Task: estimate the CHGNet 0.3.0 (machine-learned potential) result for CaCu5-type LaCo5 in P6/mmm.
Answer: volume of the unit cell 87.03 Å³ and number of formula units Z 1

Q: What does r2SCAN+rVV10 give for Pb2Bi2O2S3 in C2/m?
A: The volume of the unit cell is 402.8 Å³, the number of atoms in the cell is 18 and the volume per atom is 22.38 Å³.

Task: estimate the BLYP result for Si3C in C2/m.
Answer: volume of the unit cell (Z = 4) 254.8 Å³ and volume per atom 15.92 Å³

Q: What does HSE06 give for CdMg3Se4 in P-43m, cubic?
A: The volume of the unit cell (8 atoms) is 215.6 Å³ and the volume per atom is 26.95 Å³.

Task: estimate the r2SCAN-L result for Ga3CuK2Se6 in C2/c, monoclinic.
Answer: volume of the unit cell (96 atoms) 2532 Å³

Task: estimate the r2SCAN+rVV10 result for SnBiTe in P-3m1, trigonal.
Answer: volume of the unit cell (6 atoms) 202.6 Å³ and volume per atom 33.77 Å³

Task: estimate the PBEsol result for WHfO4 in Cmmm, orthorhombic.
Answer: volume of the unit cell 141.9 Å³ and number of atoms in the cell 12

Task: estimate the PBEsol result for Mn4MgS6 in R-3, rhombohedral.
Answer: volume of the unit cell (hexagonal axes, 33 atoms) 506.8 Å³

Q: What does r2SCAN+rVV10 give for B2 PtSc in Pm-3m, cubic?
A: The volume of the unit cell is 35.23 Å³ and the number of formula units Z is 1.

Task: estimate the r2SCAN+rVV10 result for Cu4GeS2F4 in P4/mnc, tetragonal.
Answer: volume of the unit cell (22 atoms) 387.0 Å³

Task: estimate the r2SCAN result for Cu2La in P6/mmm, hexagonal.
Answer: volume of the unit cell (Z = 1) 61.92 Å³ and volume per atom 20.64 Å³

Q: What does PBEsol give for CaPb2B6O12 in R-3, rhombohedral?
A: The volume of the unit cell (hexagonal axes, Z = 3) is 751.7 Å³.